Y<sub>3</sub>GaS<sub>6</sub> (space group Cmc2<sub>1</sub>, #36) by r2SCAN meta-GGA -> unit cell volume (40 atoms) 916.8 Å³, volume per atom 22.92 Å³
MgPt<sub>2</sub>Co (space group C2/m, #12) by SOGGA -> conventional cell volume (8 atoms) 110.6 Å³
barium monoxide (space group P6<sub>3</sub>mc, #186) by r2SCAN+rVV10 -> unit-cell volume 191.1 Å³, number of formula units Z 4
Y<sub>2</sub>SbTe (space group R3m, #160) by r2SCAN+rVV10 -> cell volume V (hexagonal axes, 12 atoms) 356.0 Å³
CsBa2La18Cu32Au6 (space group R-3m) by r2SCAN meta-GGA -> volume of the conventional unit cell (hexagonal axes) 4117 Å³, number of atoms in the cell 177
CaBiF6 (space group P3) by DFT (PBEsol) -> cell volume (24 atoms) 477.0 Å³
tantalum tetratelluride (space group P4/mcc, #124) by DFT (PBEsol) -> volume of the conventional unit cell (Z = 2) 287.7 Å³
Cu2InAlO4 (space group C2/m) by PET-OMat-S (machine-learned potential) -> unit-cell volume 195.0 Å³, number of atoms in the cell 16
famatinite (Cu<sub>3</sub>SbS<sub>4</sub>) by DFT (PBEsol) -> unit cell volume (16 atoms) 303.8 Å³
HgIn<sub>2</sub>Te<sub>2</sub>Cl<sub>4</sub> (space group P2/m, #10) by optB86b-vdW -> unit-cell volume (9 atoms) 281.1 Å³, volume per atom 31.23 Å³
LuScS2Cl2 (space group Pmm2) by SCAN+rVV10 -> cell volume 144.2 Å³, number of formula units Z 1, volume per atom 24.03 Å³
Ca<sub>16</sub>Bi<sub>31</sub>ScO<sub>64</sub> (space group Cm, #8) by r2SCAN+rVV10 -> unit cell volume (224 atoms) 3770 Å³
Pr(SO4)Cl (space group P21/c) by r2SCAN meta-GGA -> volume of the conventional unit cell (28 atoms) 426.4 Å³, volume per atom 15.23 Å³
BaPdP (space group P63/mmc) by DFT (PBEsol) -> cell volume 141.7 Å³, number of atoms in the cell 6
Sc<sub>4</sub>As<sub>3</sub>Te (space group Cmmm, #65) by DFT-LDA -> cell volume (16 atoms) 325.7 Å³
rhombohedral BaTiO3 (space group R3m) by rigid-ion Morse (force field) (remark: doubtful) -> cell volume V (hexagonal axes) 192.4 Å³, number of atoms in the cell 15
dinickel germanide (space group P6<sub>3</sub>/mmc, #194) by DFT (PBEsol) -> volume of the unit cell 68.44 Å³, number of atoms in the cell 6
Ba<sub>7</sub>Ti<sub>2</sub>Ta<sub>4</sub>O<sub>21</sub> (space group R-3m, #166) by r2SCAN meta-GGA -> cell volume V (hexagonal axes) 1431 Å³, number of formula units Z 3
BaSr3Hf4O12 (space group Amm2) by SG4 -> volume of the conventional unit cell 546.5 Å³, number of atoms in the cell 40
Ba2HfReN5 (space group P21/m) by r2SCAN meta-GGA -> unit cell volume (Z = 2) 299.3 Å³
Sr<sub>3</sub>Co<sub>2</sub>O<sub>5</sub>Br<sub>2</sub> (space group C2, #5) by HSE06+D3 -> cell volume V 880.3 Å³, number of formula units Z 4
Mn<sub>5</sub>RuN<sub>2</sub> (space group Cmmm, #65) by r2SCAN meta-GGA -> volume of the conventional unit cell (Z = 2) 190.6 Å³
LiLaTe<sub>2</sub> (space group P-3m1, #164) by r2SCAN meta-GGA -> unit cell volume 128.0 Å³, number of formula units Z 1, volume per atom 32.01 Å³
Ca4Al6CrO16 (space group I-4) by HSE06 hybrid DFT -> unit-cell volume (Z = 2) 804.6 Å³
Ta<sub>3</sub>WC<sub>4</sub> (space group C2/m, #12) by DFT (PBEsol) -> volume of the conventional unit cell (Z = 2) 172.1 Å³
Sr<sub>2</sub>CoSbO<sub>6</sub> (space group C2/m, #12) by r2SCAN+U -> unit cell volume 247.6 Å³, number of atoms in the cell 20, volume per atom 12.38 Å³
Heusler LiPd2Ge (space group Fm-3m) by r2SCAN meta-GGA -> unit cell volume 218.7 Å³, number of formula units Z 4
W<sub>23</sub>RuRh<sub>48</sub> (space group Pm, #6) by r2SCAN meta-GGA -> conventional cell volume 1026 Å³, number of atoms in the cell 72
AgMg<sub>2</sub>GaSe<sub>4</sub> (space group Pmn2<sub>1</sub>, #31) by r2SCAN+D4 -> unit cell volume (Z = 2) 404.9 Å³, volume per atom 25.30 Å³
Ca<sub>2</sub>La<sub>2</sub>C (space group R-3m, #166) by r2SCAN+rVV10 -> unit cell volume (hexagonal axes, 15 atoms) 494.4 Å³
ZrBr3 (space group P63/mcm) by r2SCAN+rVV10 -> volume of the conventional unit cell (Z = 2) 245.0 Å³
B2 rhodium aluminide by HISS -> unit cell volume (2 atoms) 25.87 Å³